First-principles data

Task: estimate the HSE06 result for Cu on Zn's site in ZnCN2 in I-42d.
Answer: 300 K emission peak width (FWHM) for capture of a CBM electron by the 0 charge state 0.64 eV